First-principles data

We ran HSE on strontium iron tungstate in P1̄ and found that its theoretical energy gap including spin-orbit interaction is 1.97 eV.
When the (201̄) face of Zn₄Si₁₀O₂₃F₂ in P1 is calculated with r²SCAN (remark: perhaps lowered by a distortion), the E_surf is 1.1 J/m^2.
When Ti₂Si in I4/mcm is calculated with r²SCAN (remark: metallic, and in good metals electrons carry most of the heat), the electronic heat conductivity λ_e at 300 K by the Wiedemann–Franz–Lorenz law is 28 W m-1 K-1, the bulk-to-shear modulus ratio is 1.37, the longitudinal acoustic velocity is 8.14 km s⁻¹, the shear sound velocity is 4.95 km s⁻¹, the Debye velocity is 5.47 km s⁻¹, the Debye characteristic temperature is 654 K and the minimum lattice contribution to the thermal conductivity is 1.6 W m-1 K-1.
We ran r²SCAN on SrNaP₃O₉ in P1̄ (at 300 K) and found that its median heat-carrier speed in the most thermally conductive direction is 1.8 km s⁻¹ and its median relaxation time τ of the heat carriers in the direction of maximum thermal conductivity is 2.1 ps.